DFT results

When Co8Ni3 [No. 12] is calculated with PET-OMat-S (machine-learned potential), the cell volume V (22 atoms) is 238.1 Å³.
When Ba6Hf3O14Zr [No. 38] is calculated with MACE-MPA-0 (machine-learned potential), the cell volume V is 783.8 Å³ and the number of formula units Z is 2.
When S2TeY2 [No. 71] is calculated with MACE-MPA-0 (machine-learned potential), the cell volume V (10 atoms) is 310.2 Å³.
When Ba4Cu2O9Sc2 [No. 69] is calculated with r²SCAN+U, the cell volume V (68 atoms) is 1092 Å³ and the volume per atom is 16.06 Å³.
When O8Sn3Zr [No. 121] is calculated with DFT-PBE, the cell volume V (24 atoms) is 284.9 Å³.
When SiP [R-3m] is calculated with MACE-MPA-0+D3(BJ) (machine-learned potential), the cell volume V (hexagonal axes) is 239.9 Å³ and the number of atoms in the cell is 12.
When MoP2 [C2/m] is calculated with DFT-PBEsol, the cell volume V (12 atoms) is 171.5 Å³.
We ran PET-OMat-S (machine-learned potential) on RhRu2Sn3U3 [No. 174] and found that its cell volume V is 188.3 Å³ and its number of formula units Z is 1.
We ran r²SCAN+D3(BJ) on V3SnSe8 [P-3m1] and found that its cell volume V (12 atoms) is 262.4 Å³.
When GeNiPdSi [No. 11] is calculated with DFT-PBEsol, the cell volume V (8 atoms) is 111.2 Å³.
We ran hybrid DFT (HSE06) on As2Ga2In2PSb [No. 6] and found that its cell volume V (8 atoms) is 211.1 Å³ and its volume per atom is 26.38 Å³.
We ran MEAM (force field) on Mo3Pt5 [No. 55] and found that its cell volume V is 237.3 Å³ and its number of atoms in the cell is 16.